Computed values

- V2O5 (C2/m): r2SCAN+U+rVV10 tensile modulus 77 GPa
- amorphous C0.65B0.18N0.17 (mass density 2.652 g cm⁻³): r2SCAN+rVV10 (remark: a learned potential made the glass) tensile modulus 386 GPa, average coordination number 3.30, bond length averaged over all bonds 1.484 Å, formation energy 0.204 eV per atom, pressure P 5.2 GPa
- amorphous silicon-nitrogen-hydrogen (43 at.% Si, 31 at.% N and 26 at.% H, mass density 2.495 g cm⁻³): r2SCAN+rVV10 (remark: a learned potential made the glass) tensile modulus 144 GPa, bond length averaged over all bonds 1.882 Å, formation energy -0.513 eV per atom, pressure P 2.9 GPa
- amorphous silicon-carbon-hydrogen (60 at.% Si, 9 at.% C and 31 at.% H, mass density 2.313 g cm⁻³): r2SCAN+rVV10 (remark: a learned potential made the glass) tensile modulus 100.790 GPa, average coordination number 4.047, bond length averaged over all bonds 2.268 Å, formation energy 0.188 eV per atom, pressure P 6.616 GPa
- Sr2Au3InGe4 (P-4m2): r²SCAN tensile modulus 63.5 GPa, Poisson ratio (ν) 0.36, crystal density 8.79 g/cm^3, bulk modulus −V(∂P/∂V) 74.1 GPa, K/G 3.19